crystal & space group & case & theory & lowest formation energy of an A$_B$ + B$_A$ antisite defect pair [eV] \\
\hline
Nb2Ge & Pnma & elements: metals & GGA-PBEsol & 3.94 \\